r²SCAN+SOC predicts that NbVTa$_2$ [No. 225] has a unit cell volume of 269.9 Å³ and a number of atoms in the cell of 16.
HISS+SOC gives Al$_8$P$_4$As$_3$Sb [No. 156] a unit cell volume (16 atoms) of 354.6 Å³ and a volume per atom of 22.16 Å³.
GGA-PBEsol gives YCo$_2$GaC [No. 63] a unit cell volume of 266.8 Å³ and a number of atoms in the cell of 20.
SevenNet-0 (machine-learned potential) predicts that Al$_2$Ga$_4$P$_3$As$_3$ [No. 8] has a unit cell volume of 532.8 Å³, a number of atoms in the cell of 24 and a volume per atom of 22.20 Å³.